[LDA] AlB3N3P in P-6m2, no. 187: formation energy per atom = 1.39 eV per atom